Calculated properties

We ran HSE06 on Co2(SeO3)Cl2 [P2_1/m, #11] and found that its calculated Eg (direct) is 4.11 eV.
When Mn3ClF5 [Cmmm] is calculated with HSE06, the calculated Eg (direct) is 4.50 eV.
When TlIr3Sb2Te6 [C2/m, #12] is calculated with HSE06, the calculated Eg (direct) is 0.50 eV.
When chalcopyrite magnesium germanium arsenide is calculated with HSE06, the calculated Eg (direct) is 1.57 eV.
When TiMnNiAl [F-43m, #216] is calculated with HSE06, the calculated Eg (direct) is 0.92 eV, the calculated Eg (with SOC) is 0.48 eV and the calculated minimum direct band gap with spin-orbit coupling is 0.92 eV.
We ran HSE06 on CsLi2P [Pmmn, #59] and found that its calculated Eg (direct) is 1.65 eV.
We ran HSE06 on InSbSe [Pm] and found that its calculated Eg (direct) is 1.67 eV and its calculated Eg (with SOC) is 1.31 eV.
When GaIrTeO6 [P4_2nm, #102] is calculated with HSE06, the calculated Eg (direct) is 1.44 eV, the mass density is 8.39 g/cm3 and the energy relative to the most stable decomposition products is 31 meV atom⁻¹.